## mercury antimonide (HgSb2) in P-3m1
DFT-HSE06 results
volume: 29.8 A^3/atom

## Nb3GaC2 in P63/mmc, Zr substituting for Nb (3-fold site), 1 in 24
DFT-HSE06 results
DOS near EF (about ±0.4 eV): 0.235 states/eV per atom

## LiNbO3-type magnesium titanate in R3c, cobalt replacing magnesium (Co_Mg)
DFT-HSE06 results
charge-state transition level (0/-1) referenced to the VBM: 4.67 eV
charge-state transition level (0/-1) under the CBM: 0.44 eV

## La6CoRu intermetallic in R-3
DFT-r2SCAN results
volume: 33.7 A^3/atom